Simulation summary

We ran r2SCAN+rVV10 on Hg2Sb3Br (C2/c, no. 15) and found that its atomic volume is 31.3 A^3/atom.
When Cu4TlTeSe2 (P4/mmm, no. 123) is calculated with DFT-r2SCAN, the atomic volume is 20.4 A^3/atom.